formula, symmetry, system, theory, work function [eV]
L21 Co₂FeGe, -, (211) slab, DFT-r2SCAN, 4.3
Ag₆CrSiO₈, I4₁/amd, "(001) slab, 4 O termination above Ag", DFT-r2SCAN, 7.0